Calculated properties

HSE06 run on InCu₂Y₂ [Immm] finished: density of states within about 0.2 eV of the Fermi level = 0.561 states/eV per atom